Simulation summary

| crystal | space group | case | method | result |
|---|---|---|---|---|
| Zn5S4Te | P3m1 | -3% uniaxial deformation along [1-100], cell otherwise fixed | Stillinger-Weber (force field) | minimum optical phonon frequency ω_min at the Γ point (imaginary modes negative) 27.09 cm-1 |
| SnSi3Ge6 | Cm | at 2 GPa | HSE06 | minimum optical phonon frequency ω_min at the Γ point (imaginary modes negative) 70.57 cm-1 |
| NaLiAu2F8 | C2/m | +3.6% biaxial strain in the (001) plane, other dimensions held | SevenNet-0 (machine-learned potential) | minimum optical phonon frequency ω_min at the Γ point (imaginary modes negative) -104.2 cm-1 |
| Ca2Rh3Cd | R-3m | - | HSE06 | minimum optical phonon frequency ω_min at the Γ point (imaginary modes negative) 60.98 cm-1 |
| TiSnS4 | I-4 | - | PBEsol | minimum optical phonon frequency ω_min at the Γ point (imaginary modes negative) 72.10 cm-1 |
| Sr6AsN | C2/m | -1% uniaxial strain parallel to [100] | PBEsol | minimum optical phonon frequency ω_min at the Γ point (imaginary modes negative) 51.67 cm-1 |
| KIrTe2 | P-3m1 | - | optB88-vdW | minimum optical phonon frequency ω_min at the Γ point (imaginary modes negative) 91.49 cm-1 |
| MgZnTe2 | Pmc21 | -1.2% biaxial strain in the (100) plane | PBEsol | minimum optical phonon frequency ω_min at the Γ point (imaginary modes negative) 34.98 cm-1; average electronic part of the relative permittivity 7.043; polarization-averaged long-wavelength refractive index 2.654 |